First-principles data

Within PBEsol, Fe₅Ni₃Ir₃Ga (space group C2) is found to have a mean distance from Ni to its 12 nearest neighbours of 2.562 Å and a mean distance from Ir to its 12 nearest neighbours of 2.562 Å.